Simulation summary

1. K3NaPt2C4 (P6_3mc): r²SCAN E_f -0.1 eV per atom
2. Mn2TcO4 (Imm2): r²SCAN+U crystallographic density D_x 5.57 g/cm³
3. Sc3Al2N5 (I4/mmm): PET-OMAD-S (machine-learned potential) lowest zone-center optical phonon frequency (negative if imaginary) 142.8 cm⁻¹
4. cubic perovskite MgTiO3: WC calculated minimum direct band gap 2.296 eV [measured: MgTiO3 (geikielite, R-3): band gap 3.7 eV]
5. PrTiN2 (Pmmn): PBEsol, at 300 K with vibrations finite-temperature volume V at 300 K (DFT-PBEsol, vibrations included) 13.51 Å3/atom
6. TlYTe2 (R-3m): PET-OMAD-S (machine-learned potential) (remark: without LO-TO splitting) highest Γ-point phonon frequency 176 cm⁻¹
7. inverse perovskite Ba3GeO (Pnma): r²SCAN magnetization M 0.0 μ_B/atom
8. ScCu2Al (Fm-3m): GGA-PBEsol C44 72.34 GPa, ν (Hill average) 0.304, polycrystalline longitudinal elastic wave velocity v_l 5.740 km s⁻¹, transverse wave speed c_T in a polycrystalline solid 3.046 km s⁻¹, elastic-constant Debye temperature T_D 416.4 K
9. PtS (P42/mmc), at 10 GPa: GGA-PBEsol (remark: doubtful) mean coefficient of linear thermal expansion at T = 300 K 1.213 10⁻⁶/K, in-plane (⊥ c) coefficient of linear thermal expansion at 300 K -0.191 10⁻⁶/K
10. Ra2SrF6 (Immm): PBEsol, harmonic lowest non-acoustic phonon frequency at Γ using the PBEsol functional (negative values denote imaginary modes) 63 cm⁻¹, PBEsol wavenumber of the highest mode at q = 0 with no LO-TO correction 307 cm⁻¹, PBEsol-calculated frequency of the lowest-lying cell-doubling phonon (negative for an unstable mode) 44 cm⁻¹, largest imaginary phonon frequency from PBEsol (shown as negative, 0 if none) 0 cm⁻¹, PBEsol highest phonon frequency ω_max 336 cm⁻¹, average phonon wavenumber in GGA-PBEsol 176 cm⁻¹
11. GaBP2 (R3m): PBE0@PBE calculated electronic band gap 1.7 eV
12. V2TcOs (Fm-3m): r²SCAN calculated electronic band gap 0.0 eV
13. CeGd2Au2 (Pbam): r²SCAN crystallographic density D_x 10.61 g/cm³, energy relative to competing phases 50 meV atom⁻¹, cohesive energy E_c 4.43 eV per atom, electronic density of states at the Fermi level N(E_F) 0.96 per eV per atom
14. NaTlAl2Se4 (I422): r²SCAN+rVV10 wavenumber of the softest optical phonon 27 cm⁻¹, ω_max(Γ) with LO–TO splitting 409 cm⁻¹, in-phase vibration frequency of Na and its periodic replicas 97 cm⁻¹
15. LiRhPd2Bi2 (P3m1): GGA-PBE E_f -0.3 eV per atom
16. Gd3S4 (I-43d): r²SCAN crystallographic density D_x 6.72 g/cm³, energy relative to competing phases 55 meV atom⁻¹, cohesive energy E_c 5.69 eV per atom, electronic density of states at the Fermi level N(E_F) 0.83 per eV per atom